Xe [P63/mmc]; SCAN+rVV10; unit cell volume (2 atoms) 115.4 Å³
Ni3Fe [Fm-3m]; PET-OMat-S (machine-learned potential); unit cell volume (16 atoms) 178.0 Å³
Co2Ni2As3P [Pmm2]; PET-MAD-S 1.6 (machine-learned potential); volume of the conventional unit cell 106.4 Å³; number of formula units Z 1
In6P5As [Pmm2]; r2SCAN; unit cell volume 314.3 Å³; number of formula units Z 1
orthorhombic-I HfO2 [Pbca]; r2SCAN; unit cell volume (Z = 8) 265.2 Å³; volume per atom 11.05 Å³
Zr2Ir3Pt3B2 [P4mm]; r2SCAN; unit cell volume 148.8 Å³; number of atoms in the cell 10
ordered Sc0.5Al0.5N [C2/m]; PBE; unit-cell volume (16 atoms) 187.7 Å³; volume per atom 11.73 Å³
HgMoO4 [P2/c]; r²SCAN+U; unit cell volume 156.2 Å³; number of formula units Z 2
Na3PS4 [Pmn21]; r2SCAN; unit cell volume 413.0 Å³; number of atoms in the cell 16
Zn5SeS4 [I-4m2]; r2SCAN; unit cell volume 403.6 Å³; number of formula units Z 2; volume per atom 20.18 Å³
Hf4Ru3Zn [P4/mmm]; SevenNet-l3i5 (machine-learned potential); cell volume 139.5 Å³; number of atoms in the cell 8
Hf2TiGe [Cmcm]; r2SCAN; unit cell volume (Z = 4) 295.4 Å³; volume per atom 18.46 Å³